At the PBEsol level, Zr₃P (space group P4₂/n) shows a plasma energy ħω_p of 1.7 eV, an RMS Fermi speed of 0.16 ×10⁶ m/s, a total DOS at the Fermi level (both spins) of 0.79 per eV per atom, a λep of 0.47, an electron–phonon transport coupling constant λtr of 0.46 and a phonon energy at which the cumulative transport electron-phonon coupling reaches half its total of 18 meV.

At the G0W0 from HSE06 level, Pb₂O₃ (space group P2₁/c) (r2SCAN-optimized structure) shows a theoretical band gap of 2.52 eV.

According to r2SCAN + SOC, electrons in γ-InSe (space group R3m) has a maximum S²σ/τ at 600 K for abs(S) ≥ 100 μV/K of 3.8 ×10¹⁰ W/(m K² s) and a maximum S²σ/τ at 900 K for abs(S) ≥ 100 μV/K of 7.9 ×10¹⁰ W/(m K² s).

At the r2SCAN with HSE06's shift level, amorphous 49.3Al₂O₃–37.3GeO₂–13.4TiO₂ (mol%) (remark: a learned potential made the glass) shows a theoretical E_Tauc of 4.837 eV and an index of refraction at 633 nm of 1.764.

At the r2SCAN0 level, B2 TiNi (space group Pm3̄m) shows a net magnetization of 1.00 μB per atom.

According to HSEsol, a nanosheet of MgI₂ (space group P3m1) (4-layer) has a theoretical band gap of 4.43 eV.

According to r2SCAN+rVV10, Ir(SH)S (space group R3m) has an effective hole mass parallel to the ab plane of 0.89 m_0 and a mh* (∥ c) of 1.4 m_0.

According to r2SCAN, YbHCl (space group P4/nmm) has an optical dielectric constant of 5.80, an ε_ionic of 4.79, a refractive index of 2.41, an optical anisotropy Δn of 0.196, a sub-gap reflectivity R of 0.171 and an electronic polarisability of 7.12 Å³ per formula unit.